Calculated properties

Task: estimate the r²SCAN+rVV10 result for SnGeTe2 (Pm) (remark: without LO-TO splitting).
Answer: highest zone-center phonon frequency 138 cm-1

Q: What does r²SCAN+rVV10 give for Ba2SbSe3 (Immm)?
A: The formation energy is -1.60 eV/atom.

Q: What does DFT-r2SCAN give for Fe2Rh (I4/mmm)?
A: The mean Bader charge (Fe) is 0.34 e and the mean Bader charge (Rh) is -0.68 e.

Task: estimate the DFT-r2SCAN result for FeGeS (P21/c).
Answer: field gradient Vzz (Fe) -8.74 ×10²¹ V/m², field gradient's asymmetry (Fe) 0.99, field gradient Vzz (Ge) -23.4 ×10²¹ V/m², field gradient's asymmetry (Ge) 0.09, quadrupole coupling size (Ge) 111 MHz and highest NQR line (Ge) 18.5 MHz

Q: What does DFT-r2SCAN give for TiCu5In2 (P4/mmm)?
A: The lattice constant a is 4.341 Å and the lattice constant c is 6.139 Å.

Task: estimate the DFT-r2SCAN result for Al migration by the interstitial mechanism in BAs (F-43m) (zinc-blende, charge +1) (remark: In r2SCAN a form with the displaced host atom further from the guest, or the host further rearranged, lies up to 0.7 eV below the lowest compact form).
Answer: migration barrier (in all three dimensions) 0.91 eV

Q: What does DFT-r2SCAN give for Ba2AgGa4Si3 (P-4m2)?
A: The colour CIELAB (L*) is 79, the colour CIELAB (a*) is 2, the colour CIELAB (b*) is 0.00 and the colour CIELAB (C*) is 2.

Q: What does DFT-PBEsol give for PdPt2NiGe2 (P3m1) (-1.5% axial strain in the [1-100] direction)?
A: The density of states within about 0.2 eV of the Fermi level is 0.389 states/eV per atom, the energy relative to the unstrained cell is 1.472 meV/atom and the uniaxial stress, positive in tension is -2.127 GPa.

Task: estimate the r²SCAN+U result for Ba2ScMoO6 (I4/mmm).
Answer: calculated band gap 0.71 eV

Q: What does DFT-r2SCAN give for HfZr2 (Pnma)?
A: The wavelength (dip in reflectance) is 690 nm and the reflectance (dip in reflectance) is 59 %.

Task: estimate the DFT-r2SCAN result for a (20-1)-oriented Sc2FeSi2 surface (C2/m) (terminated by Sc over ScSi).
Answer: tensile surface stress averaged over directions 0.5 N/m

Task: estimate the r²SCAN+rVV10 result for CoNi2P (P42/n) (remark: the magnetic order is undecided).
Answer: net magnetic moment 0.00 μB/atom

Task: estimate the DFT-r2SCAN result for Nb2MoRh9 (P4/mmm).
Answer: volume 14.3 Å³/atom

Task: estimate the DFT-r2SCAN result for Sr2InAlO5 (P21/c).
Answer: density 5.17 g/cm³, energy above competing phases 18 meV/atom and cohesive energy 5.46 eV/atom

Q: What does DFT-r2SCAN give for EuPd2(SO4)4 (C2/m)?
A: The volume is 14.2 Å³/atom.

Q: What does r²SCAN+rVV10 give for BiIn3Te6 (P21/c)?
A: The formation energy is -0.36 eV/atom.